Calculated properties

According to DFT-r2SCAN, La₂PdPt₃Al₂ in P3m1 has a shortest Pt–Al bond length of 2.58 Å, a shortest Pd–Al bond length of 2.63 Å and a shortest La–Pt bond length of 3.09 Å.
According to r2SCAN+U, Ca₂MnO₃ in Immm has a shortest Mn–O bond length of 2.27 Å and a shortest Ca–O bond length of 2.32 Å.
According to DFT-r2SCAN, CaBiO(PO₄) in P-1 has a shortest P–O bond length of 1.53 Å, a shortest Bi–O bond length of 2.10 Å and a shortest Ca–O bond length of 2.34 Å.
According to DFT-r2SCAN, Ti4AgZn in P4/mmm has a shortest Ti–Zn bond length of 2.74 Å, a shortest Ti–Ti bond length of 2.80 Å and a shortest Ti–Ag bond length of 2.90 Å.